Simulation summary

Cu2InAlO4 (space group P-3m1)
functional: PET-OMAD-S+D3(BJ) (machine-learned potential)
cell volume: 92.01 Å³
number of formula units Z: 1

wolframite indium tantalate (space group P2/c)
functional: r2SCANh
cell volume: 144.0 Å³
number of formula units Z: 2